Crystal & Space group & Method & Result \\
\hline
O3-type sodium cobalt oxide & - & PBEsol & unit cell volume (hexagonal axes) 111.1 Å³; number of atoms in the cell 12 \\
RbY2TlS4 & P-6m2 & PBEsol & unit cell volume 205.5 Å³; number of formula units Z 1 \\
Fe1 O6 Se2 Sn1 & P2_1/c, No. 14 & r²SCAN+U+rVV10 & cell volume V 524.0 Å³; number of atoms in the cell 40 \\
KTiF2Br2 & P4/mmm & PBEsol & cell volume V 134.3 Å³; number of formula units Z 1; volume per atom 22.38 Å³ \\
TmCrSi3 (thulium chromium silicide) & P6_3/mmc, No. 194 & PBE & unit cell volume (Z = 2) 161.9 Å³; volume per atom 16.19 Å³ \\
Pb3HgS4 (lead mercury sulfide) & P4/mmm, No. 123 & vdW-DF & cell volume (Z = 1) 221.7 Å³ \\
wurtz-stannite copper zinc silicon sulfide & - & HSE06 & volume of the unit cell (16 atoms) 293.3 Å³; volume per atom 18.33 Å³ \\
ordered In0.5Ga1.5O3 & Cm, No. 8 & HSE06 & volume of the unit cell (20 atoms) 228.4 Å³ \\
Co2NiPtSi8 (cobalt nickel platinum silicide) & I4/mmm, No. 139 & PET-OMat-S (machine-learned potential) & cell volume (Z = 2) 329.0 Å³; volume per atom 13.71 Å³ \\
AlSiF7 & Imma & r²SCAN & unit cell volume 421.9 Å³; number of formula units Z 4; volume per atom 11.72 Å³ \\
Sr4Ca4Sn3Ge (strontium calcium tin germanide) & Pm, No. 6 & PBEsol & volume of the conventional unit cell 393.8 Å³; number of formula units Z 1 \\
Ni2Cr2Se5 (nickel chromium selenide) & P3, No. 143 & r²SCAN+rVV10 & unit-cell volume 980.6 Å³; number of atoms in the cell 54 \\